{"compound": "Ag₅CuBr₈", "space_group": "I4̄", "method": "r2SCAN+rVV10", "energy above the convex hull [meV per atom]": 38, "cohesive energy Ec [eV per atom]": 2.65, "DOS at the Fermi level [per eV per atom]": 0.67, "Sommerfeld parameter γ from the bare DOS at EF [mJ/(mol K²)]": 22.0, "crystallographic density Dx [g cm⁻³]": 5.72}
{"compound": "FePd3", "space_group": "Pmmn", "method": "r2SCAN meta-GGA", "energy above the convex hull [meV per atom]": 12, "cohesive energy Ec [eV per atom]": 4.39, "DOS at the Fermi level [per eV per atom]": 0.42, "Sommerfeld parameter γ from the bare DOS at EF [mJ/(mol K²)]": 3.96, "crystallographic density Dx [g cm⁻³]": 10.83, "expt.": "FePd3 (Pm-3m): Sommerfeld coefficient 32.68 mJ/(mol K²) (atomically ordered alloy)"}
{"compound": "RbAl₂Br₈", "space_group": "C2/m", "method": "r2SCAN+rVV10", "energy above the convex hull [meV per atom]": 82, "cohesive energy Ec [eV per atom]": 3.07, "DOS at the Fermi level [per eV per atom]": 0.29, "Sommerfeld parameter γ from the bare DOS at EF [mJ/(mol K²)]": 7.6, "crystallographic density Dx [g cm⁻³]": 3.47}
{"compound": "NiZn5", "space_group": "P-62m", "method": "r2SCAN meta-GGA", "energy above the convex hull [meV per atom]": 58, "cohesive energy Ec [eV per atom]": 2.12, "DOS at the Fermi level [per eV per atom]": 0.30, "Sommerfeld parameter γ from the bare DOS at EF [mJ/(mol K²)]": 4.32, "crystallographic density Dx [g cm⁻³]": 8.19}
{"compound": "Sc₃MgO", "space_group": "Cm", "method": "r2SCAN meta-GGA", "energy above the convex hull [meV per atom]": 86, "cohesive energy Ec [eV per atom]": 4.56, "DOS at the Fermi level [per eV per atom]": 0.76, "Sommerfeld parameter γ from the bare DOS at EF [mJ/(mol K²)]": 9.00, "crystallographic density Dx [g cm⁻³]": 2.89}
{"compound": "BaAg₂InSn", "space_group": "Imm2", "method": "r2SCAN meta-GGA", "energy above the convex hull [meV per atom]": 26, "cohesive energy Ec [eV per atom]": 3.08, "DOS at the Fermi level [per eV per atom]": 0.45, "Sommerfeld parameter γ from the bare DOS at EF [mJ/(mol K²)]": 5.25, "crystallographic density Dx [g cm⁻³]": 7.17, "DFT+SOC formation energy [eV per atom]": -0.399}
{"compound": "ScRuGa₃", "space_group": "Pm3̄m", "method": "r2SCAN meta-GGA", "energy above the convex hull [meV per atom]": 0.0, "cohesive energy Ec [eV per atom]": 4.38, "DOS at the Fermi level [per eV per atom]": 0.26, "Sommerfeld parameter γ from the bare DOS at EF [mJ/(mol K²)]": 3.05, "crystallographic density Dx [g cm⁻³]": 7.37}
{"compound": "LaScPt₂Ga", "space_group": "I4̄m2", "method": "r2SCAN meta-GGA", "energy above the convex hull [meV per atom]": 55, "cohesive energy Ec [eV per atom]": 5.59, "DOS at the Fermi level [per eV per atom]": 0.82, "Sommerfeld parameter γ from the bare DOS at EF [mJ/(mol K²)]": 9.70, "crystallographic density Dx [g cm⁻³]": 10.18, "DFT+SOC formation energy [eV per atom]": -1.142}
{"compound": "Li₂CaCu₂As₂", "space_group": "R3̄m", "method": "r2SCAN meta-GGA", "energy above the convex hull [meV per atom]": 0.0, "cohesive energy Ec [eV per atom]": 3.43, "DOS at the Fermi level [per eV per atom]": 0.12, "Sommerfeld parameter γ from the bare DOS at EF [mJ/(mol K²)]": 1.96, "crystallographic density Dx [g cm⁻³]": 4.67}
{"compound": "BaNi4Bi12", "space_group": "Im-3", "method": "r2SCAN+rVV10", "energy above the convex hull [meV per atom]": 9, "cohesive energy Ec [eV per atom]": 3.22, "DOS at the Fermi level [per eV per atom]": 0.62, "Sommerfeld parameter γ from the bare DOS at EF [mJ/(mol K²)]": 24.8, "crystallographic density Dx [g cm⁻³]": 10.63, "DFT+SOC formation energy [eV per atom]": -0.097}
{"compound": "Ta₄Nb₃Sn", "space_group": "P4/mmm", "method": "r2SCAN meta-GGA", "energy above the convex hull [meV per atom]": 106, "cohesive energy Ec [eV per atom]": 6.82, "DOS at the Fermi level [per eV per atom]": 0.97, "Sommerfeld parameter γ from the bare DOS at EF [mJ/(mol K²)]": 18.40, "crystallographic density Dx [g cm⁻³]": 12.61, "DFT+SOC formation energy [eV per atom]": -0.026}
{"compound": "Ir2FeAl", "space_group": "P4/mmm", "method": "r2SCAN meta-GGA", "energy above the convex hull [meV per atom]": 29, "cohesive energy Ec [eV per atom]": 6.23, "DOS at the Fermi level [per eV per atom]": 0.27, "Sommerfeld parameter γ from the bare DOS at EF [mJ/(mol K²)]": 2.56, "crystallographic density Dx [g cm⁻³]": 14.36, "DFT+SOC formation energy [eV per atom]": -0.583}